Simulation summary

Sr2Ti3O8 (space group C2/m) | AMSET without the carriers' screening of phonons (r2SCAN's bands fitted to HSE06's, with spin-orbit coupling) | relative contribution of polar optical phonons to hole scattering in the pure crystal at 900 K 96 % | ratio of the maximum p-type power factor along the best axis to the worst-axis power factor at the same carrier concentration (AMSET, 900 K) 1.7 | AMSET best-axis power factor S²σ at optimal hole doping at 900 K 2.3 μW/(cm K²) | AMSET electrical conductivity at 900 K for a hole concentration of 10¹⁹ cm⁻³ 0.00 S/cm | AMSET carrier mobility at a p-type doping level of 10¹⁹ cm⁻³ and T = 900 K 0.0 cm²/Vs